Task: estimate the r2SCAN+U+rVV10 result for monoclinic CoSb₂F₈ (No. 12).
Answer: VB effective density of states at 300 K 3.3e+20 cm^-3, energy offset ΔE to the next same-spin valence band 0.24 eV and depth of the opposite-spin valence-band top below the VBM 0.14 eV

Q: What does r2SCAN+rVV10 give for monoclinic RbPuCl₅ (No. 15)?
A: The VB effective density of states at 300 K is 1e+20 cm^-3, the energy offset ΔE to the next same-spin valence band is 0.00 eV and the depth of the opposite-spin valence-band top below the VBM is 0.62 eV.

Q: What does r2SCAN meta-GGA give for monoclinic Rb₂Tl₃PuO₆ (No. 12)?
A: The VB effective density of states at 300 K is 3.3e+19 cm^-3, the energy offset ΔE to the next same-spin valence band is 0.55 eV and the depth of the opposite-spin valence-band top below the VBM is 0.01 eV.

Task: estimate the r2SCAN+rVV10 result for monoclinic Cs₂Na₂NpSe₄ (No. 12).
Answer: VB effective density of states at 300 K 7.7e+19 cm^-3, energy offset ΔE to the next same-spin valence band 0.32 eV and depth of the opposite-spin valence-band top below the VBM 0.44 eV

Q: What does r2SCAN+rVV10 give for orthorhombic Rb₃CuBr₅ (No. 72)?
A: The VB effective density of states at 300 K is 1.1e+20 cm^-3, the energy offset ΔE to the next same-spin valence band is 0.00 eV and the depth of the opposite-spin valence-band top below the VBM is 0.12 eV.

Q: What does r2SCAN meta-GGA give for orthorhombic YAl₂CmO₆ (No. 44)?
A: The VB effective density of states at 300 K is 2.5e+19 cm^-3, the energy offset ΔE to the next same-spin valence band is 0.15 eV and the depth of the opposite-spin valence-band top below the VBM is 1.01 eV.

Task: estimate the r2SCAN+U result for monoclinic Li₂V₂(PO₄)₃ (No. 14).
Answer: VB effective density of states at 300 K 8.9e+20 cm^-3, energy offset ΔE to the next same-spin valence band 0.00 eV and depth of the opposite-spin valence-band top below the VBM 1.59 eV

Q: What does r2SCAN+U+rVV10 give for monoclinic RbYCoCl₆ (No. 5)?
A: The VB effective density of states at 300 K is 4.4e+20 cm^-3, the energy offset ΔE to the next same-spin valence band is 0.00 eV and the depth of the opposite-spin valence-band top below the VBM is 0.07 eV.

Task: estimate the r2SCAN+rVV10 result for monoclinic Pa₂I₈Cl (No. 12).
Answer: VB effective density of states at 300 K 7.1e+20 cm^-3, energy offset ΔE to the next same-spin valence band 0.90 eV and depth of the opposite-spin valence-band top below the VBM 0.99 eV

Q: What does r2SCAN+rVV10 give for triclinic AgTcH₂F₈ (No. 2)?
A: The VB effective density of states at 300 K is 1.7e+20 cm^-3, the energy offset ΔE to the next same-spin valence band is 0.25 eV and the depth of the opposite-spin valence-band top below the VBM is 0.26 eV.

Task: estimate the r2SCAN+U+rVV10 result for monoclinic V(SO₄)₂ (No. 12).
Answer: VB effective density of states at 300 K 2.2e+21 cm^-3, energy offset ΔE to the next same-spin valence band 0.03 eV and depth of the opposite-spin valence-band top below the VBM 0.16 eV

Q: What does r2SCAN+U+rVV10 give for triclinic Na₂TlTiBr₆ (No. 1)?
A: The VB effective density of states at 300 K is 7.8e+19 cm^-3, the energy offset ΔE to the next same-spin valence band is 0.72 eV and the depth of the opposite-spin valence-band top below the VBM is 0.66 eV.